cubic Ag3(SO4)F (P-43m) by r²SCAN → static dielectric constant 8.7
monoclinic ZrTiCo intermetallic (P2_1/m) by r²SCAN → atomic volume 17.1 Å3/atom
orthorhombic cadmium zinc beryllium telluride (Cd2ZnBe7Te10) (Pmm2) by r2SCAN+rVV10 → mass density 5.38 g cm⁻³, decomposition energy (negative if stable) 37 meV atom⁻¹, cohesive energy Ec 3.27 eV/atom
(101) ThCr2Si2-type BaCo2As2 surface, terminated by half a plane of Ba over Co by r²SCAN → surface energy per unit area 0.87 J/m2
Cu2HgPbS4 (I-42m), at 1 GPa by r²SCAN → atomic volume 21.9 Å3/atom
orthorhombic niobium tungsten antimonide (Nb14WSb) (Cmmm) by r²SCAN → first-neighbor distance r(Nb–Nb) 2.81 Å, Nb–W nearest-neighbor distance 2.82 Å, Nb–Sb nearest-neighbor distance 2.85 Å
monoclinic barium silver gallium selenide (BaAg3GaSe4) (C2/m) by r²SCAN → atomic volume 24.7 Å3/atom
MgSiO3 perovskite, chlorine on the oxygen site, 4c site at fractional coordinates (0.47, 0.25, 0.6), growth optimized for forming this defect by r2SCAN with HSE06 band edges → formation energy for EF in the middle of the band gap 4.06 eV
monoclinic C6H6AgNO4 (P2_1/c) by r2SCAN+rVV10 → C44 19.8 GPa, C55 14.4 GPa, C66 7.5 GPa, C15 -3.0 GPa, C25 -15.3 GPa, C35 -12.3 GPa
trigonal aluminum titanium tantalum oxide (AlTiTaO6) (P321) by HSE06 → calculated direct band gap 4.64 eV, calculated energy gap including spin-orbit interaction 4.60 eV
trigonal potassium strontium vanadium chloride (KSrVCl6) (P-31c) by r2SCAN+U+rVV10 → heat of formation -2.08 eV/atom
cubic strontium lanthanum antimonide (SrLa3Sb3) (P2_13) by r2SCAN+rVV10 → heat of formation -1.31 eV/atom
tetragonal Co6Be7Al3 intermetallic (P4/mmm) by r²SCAN → shear modulus μ 134 GPa, Young's modulus E 324 GPa
tetragonal yttrium silicide (Y2Si) (I4/mmm), (112) face by r²SCAN → surface energy per unit area 1.03 J/m2
LaPdSn3 (I4mm) by r²SCAN → hyperbolic bandwidth 0.00 eV, mean imaginary dielectric constant ε₂ due to interband transitions at wavelengths of 800 to 2500 nm 39
cubic ZrCoBi intermetallic (F-43m) by HSE06 → calculated direct band gap 2.31 eV
tetragonal cesium nickel bromide (Cs2NiBr5) (I4mm) by HLE16 → calculated band gap 0.56 eV
rhombohedral CaSi(BO3)2 (R-3), oxygen self-interstitial by r2SCAN with HSE06 band edges → E_ZPL (hole capture, initial charge -2) 3.97 eV, relaxation energy for hole capture in charge state -2 1.79 eV, emission maximum assuming radiative hole capture by a center of charge -2 2.18 eV, emission linewidth at 300 K for hole capture by the -2 charge state 0.84 eV
tetragonal Fe2Zn3 intermetallic (I4/mmm) by r²SCAN → atomic volume 12.8 Å3/atom
tetragonal La10Ag8LiZn intermetallic (I4/mmm) by r2SCAN+SOC → near-Fermi-level density of states (DOS, window half-width ≈ 0.4 eV) 0.992 states/eV per atom
Sr2AlNbO6 (I4/m), +2.4% uniaxial strain along [110] by r²SCAN (remark: doubtful) → atomic volume 11.9 Å3/atom
tetragonal Ag2BeSiSe4 (I-4) by r²SCAN → ωLO,max 489 1/cm
La5ZnSn3 (P63/mcm) by r²SCAN → energy span of the magnon dispersion 541 meV
triclinic C6H16O4SSn (P-1), holes by r2SCAN+SOC (remark: The holes are so heavy that they may hop rather than move in bands, which the calculation assumes) → maximum S²σ/τ at 300 K 4.7 ×10¹⁰ W/(m K² s), maximum S²σ/τ at 600 K 5.8 ×10¹⁰ W/(m K² s), maximum S²σ/τ at 900 K 5.9 ×10¹⁰ W/(m K² s)
monoclinic CH4LiO3P (P2_1/c), free carriers (electrons) by HSE06+SOC → maximum S²σ/τ at 300 K 3.2 ×10¹⁰ W/(m K² s), maximum S²σ/τ at 600 K 8.8 ×10¹⁰ W/(m K² s), maximum S²σ/τ at 900 K 15 ×10¹⁰ W/(m K² s)
P63mc GaN(10-10) on Pna21 ZnCl2(110) by r2SCAN+rVV10 with HSE06 band edges → valence-band offset (GaN minus ZnCl2) 1.91 eV, conduction-band offset (GaN minus ZnCl2) -0.46 eV
orthorhombic niobium telluride (NbTe5) (Cmcm) by optB86b-vdW → net magnetization 0.00 μB/atom
trigonal sodium strontium plutonium chloride (NaSrPuCl6) (P-31c) by r2SCAN+U → convex hull distance ΔE_hull 31 meV atom⁻¹, mass density 3.49 g cm⁻³
CoRuAg16 (C2/m) by GGA-PBEsol (remark: doubtful) → mass density 10.75 g cm⁻³, average distance from each atom to its closest neighbor 2.792 Å, unit-cell parameter a 9.400 Å, unit-cell parameter b 8.495 Å, lattice parameter c 8.080 Å, interaxial angle β in the conventional cell 115.5 °
hexagonal PtPd3 intermetallic (P-6m2), (11-20) face, 6.8 Å slab by r²SCAN → work function φ 4.78 eV
tetragonal Pd4Pt4Zn intermetallic (I4/mmm) by r²SCAN → Zn quadrupolar coupling constant CQ (absolute value) 2.51 MHz, frequency of the uppermost Zn NQR line 0.753 MHz
orthorhombic zinc beryllium selenide (ZnBeSe2) (Pna2_1), (010) face, terminated by Se over ZnBe, pattern: 1 of 2 that end so, from the bulk band edges by HSE06 → valence band maximum below the vacuum level 6.30 eV